First-principles data

Formula	Symmetry	Theory	Result
ordered W0.6Mo0.4	#12	EAM (force field)	unit cell volume 158.7 Å³; number of atoms in the cell 10
BaZrSb2O8	#164	PBEsol	unit cell volume 214.3 Å³; number of formula units Z 1
NO3Br	#11	r2SCAN+D4	unit cell volume 176.4 Å³; number of formula units Z 2; volume per atom 17.64 Å³
Cs2AgF4	#64	r²SCAN	unit cell volume (28 atoms) 595.3 Å³
Li2BaCl4	#122	r2SCAN+rVV10	unit cell volume (Z = 4) 701.1 Å³; volume per atom 25.04 Å³
RhPdAg4	#47	AM05	unit cell volume (6 atoms) 93.89 Å³; volume per atom 15.65 Å³
ThCr2Si2-type YIr2Si2	-	r²SCAN	unit cell volume 163.9 Å³; number of formula units Z 2; volume per atom 16.39 Å³
Cr2TiS4	#8	r²SCAN	unit cell volume 238.4 Å³; number of formula units Z 2; volume per atom 17.03 Å³
ZnGeSi2N4	#82	PET-OMat-S (machine-learned potential)	unit cell volume 184.4 Å³; number of atoms in the cell 16; volume per atom 11.53 Å³
C15 HfFe2	#227	HSE06	unit cell volume (Z = 8) 365.7 Å³
Li2MoO4	R-3	r2SCAN+U	unit cell volume (hexagonal axes) 1692 Å³; number of formula units Z 18
CaLa3Rh2Si2	#1	r²SCAN	unit cell volume (16 atoms) 399.0 Å³
LiPd2Sb	#225	PBEsol	unit cell volume (16 atoms) 247.8 Å³
InGaAl2Sb4	#115	r²SCAN	unit cell volume (8 atoms) 245.6 Å³
TiPd4Ge3	#139	r²SCAN	unit cell volume 245.9 Å³; number of formula units Z 2
CaLaNi	Cmcm	r²SCAN	unit cell volume (Z = 4) 353.9 Å³
InSbSe3	#160	r2SCAN+D3(BJ)	unit cell volume (hexagonal axes) 393.8 Å³; number of formula units Z 3; volume per atom 26.25 Å³
Mn2SbVO6	#2	PBE+U	unit cell volume 286.8 Å³; number of atoms in the cell 20; volume per atom 14.34 Å³
Ba2ZrTiO6	#99	PBE	unit cell volume (10 atoms) 142.3 Å³
PtPd3Ni2Si3	#38	MACE-MPA-0 (machine-learned potential)	unit cell volume 241.3 Å³; number of atoms in the cell 18
CeAs5	#11	PBEsol	unit cell volume 258.3 Å³; number of atoms in the cell 12
RbKMn2F8	#12	PBE+U	unit cell volume (48 atoms) 743.0 Å³
marshite (CuI)	-	PBE+D3	unit cell volume 212.9 Å³; number of formula units Z 4
BiTeI	P3m1	HSE06	unit cell volume 123.6 Å³; number of formula units Z 1